DFT results

Fe2Ga3Al5 (Cmcm, #63) | r²SCAN | volume of the unit cell 592.0 Å³ | number of formula units Z 4 | volume per atom 14.80 Å³
FeMnVO6 (P42nm) | PBE+U | volume of the unit cell 183.1 Å³ | number of formula units Z 2
SrH2S2 (P-3m1, #164) | r2SCAN+D4 | volume of the unit cell 109.4 Å³ | number of atoms in the cell 5
Tl4SiS4 (I-4) | r2SCAN+rVV10 | volume of the unit cell (18 atoms) 502.2 Å³ | volume per atom 27.90 Å³
In3S4 (P-43m) | GGA-PBEsol | volume of the unit cell (Z = 1) 188.8 Å³
tricalcium dinitride (Ca3N2) (R-3c, #167) | r²SCAN | volume of the unit cell (hexagonal axes, Z = 6) 542.7 Å³ | volume per atom 18.09 Å³
D022-TiGa3 (I4/mmm) | PET-MAD-S 1.6 (machine-learned potential) | volume of the unit cell 123.6 Å³ | number of atoms in the cell 8
HfNi2Si2 (I4/mmm, #139) | r2SCAN+rVV10 | volume of the unit cell (10 atoms) 132.5 Å³